First-principles data

According to r²SCAN+rVV10, tungsten disulfide in P6₃/mmc has an exfoliation energy of 20.7 meV/Å², an exfoliation energy of 60 meV/atom, an exfoliation energy from a better stacking of 22.8 meV/Å² and a layer ionisation energy of 5.96 eV.
According to r²SCAN+rVV10, SbP₅ in Cm has an exfoliation energy of 16.9 meV/Å², an exfoliation energy of 71 meV/atom, an exfoliation energy from a better stacking of 20.2 meV/Å² and a layer step in vacuum level of 0.35 eV.
At the r²SCAN+rVV10 level, ordered Ga₀.₅Al₀.₅Te₀.₅S₀.₅ in P3m1 shows an exfoliation energy of 14.2 meV/Å², an exfoliation energy of 45 meV/atom and an exfoliation energy from a better stacking of 15.3 meV/Å².
At the r²SCAN+rVV10 level, PaOBr2 in R3m shows an exfoliation energy of 15.3 meV/Å², an exfoliation energy of 49 meV/atom, a layer work function of 4.83 eV and a layer net moment of 1 μB per formula unit.
According to r²SCAN+rVV10, VSe₅ in Cmcm has an exfoliation energy of 17.4 meV/Å² and an exfoliation energy without the dispersion term of 3.51 meV/Å².
At the r²SCAN+rVV10 level, Cr₃VTe₈ in P-1 shows an exfoliation energy of 22.2 meV/Å², an exfoliation energy of 90 meV/atom, an exfoliation energy from a better stacking of 24.6 meV/Å², a layer states at Fermi level of 0.21 per eV per atom and a layer work function of 5.37 eV.
At the r²SCAN+rVV10 level, Ba₂IrSi in R3m shows an exfoliation energy of 41.1 meV/Å², an exfoliation energy of 158 meV/atom, a layer states at Fermi level of 1.21 per eV per atom, a layer work function of 2.77 eV and a layer thickness between outermost nuclei of 4.33 Å.
At the r²SCAN+rVV10 level, beta-germanium diselenide (orbitals: Ge Se) shows an exfoliation energy of 12.3 meV/Å², a share of Ge s at the top of a free layer's filled states of 0.00 %, a share of Ge p at the top of a free layer's filled states of 0.00 %, a share of Se s at the top of a free layer's filled states of 0.00 %, a share of Se p at the top of a free layer's filled states of 98 % and a share of Ge s at the bottom of a free layer's empty states of 29 %.
At the r²SCAN+rVV10 level, zirconium ditelluride in P-3m1 shows an exfoliation energy of 21.0 meV/Å², an exfoliation energy of 97 meV/atom, a layer states at Fermi level of 0.21 per eV per atom, a layer band overlap of 0.18 eV and a layer work function of 4.97 eV.
According to r²SCAN+rVV10, SrRuP in P4/nmm has an exfoliation energy of 61.2 meV/Å², an exfoliation energy of 164 meV/atom, a layer states at Fermi level of 0.61 per eV per atom, a layer work function of 3.13 eV and a layer net moment of 0.59 μB per formula unit.
According to r²SCAN+rVV10, GeSeS in Pmm2 has an exfoliation energy of 16.6 meV/Å², an exfoliation energy of 70 meV/atom, a layer step in vacuum level of 0.40 eV and a layer thickness between outermost nuclei of 2.92 Å.
At the r²SCAN+rVV10 level, beryllium imide in P4/nmm shows an exfoliation energy of 23.8 meV/Å², an exfoliation energy of 37 meV/atom, a layer ionisation energy of 4.28 eV, a layer electron affinity of 0.52 eV and a layer thickness between outermost nuclei of 3.64 Å.
At the r²SCAN+rVV10 level, TaNi2Te3 in P21/m shows an exfoliation energy of 22.3 meV/Å² and an exfoliation energy without the dispersion term of 5.7 meV/Å².
According to r²SCAN+rVV10, Bi₃SbS₆ in Cm has an exfoliation energy of 20.3 meV/Å² and an exfoliation energy without the dispersion term of 6 meV/Å².
According to r²SCAN+rVV10, PtAsSe₄ in C2/m has an exfoliation energy of 21.4 meV/Å², an exfoliation energy of 82 meV/atom, an exfoliation energy from a better stacking of 22.7 meV/Å², a layer states at Fermi level of 0.47 per eV per atom and a layer work function of 5.16 eV.
At the r²SCAN+rVV10 level, Si₂Se in Cmcm (orbitals: Se Si) shows an exfoliation energy of 18.1 meV/Å², a share of Se s at the top of a free layer's filled states of 0.00 %, a share of Se p at the top of a free layer's filled states of 54 %, a share of Si s at the top of a free layer's filled states of 0.00 %, a share of Si p at the top of a free layer's filled states of 42 % and a share of Se s at the bottom of a free layer's empty states of 6 %.